[r2SCAN+rVV10] cubic ReAg (space group Pm-3m): unit cell volume (Z = 1) = 30.80 Å³, volume per atom = 15.40 Å³
[PET-OMat-S+D3(BJ) (machine-learned potential)] hexagonal nitrogen (N) (space group P63/mmc): unit cell volume (4 atoms) = 86.88 Å³, volume per atom = 21.72 Å³
[r2SCAN+rVV10] Sc4InN3 (space group P63/mmc): unit cell volume = 225.3 Å³, number of formula units Z = 2
[SevenNet-0 (machine-learned potential)] Bi2S2Te (space group I4/mmm): unit cell volume (Z = 2) = 274.0 Å³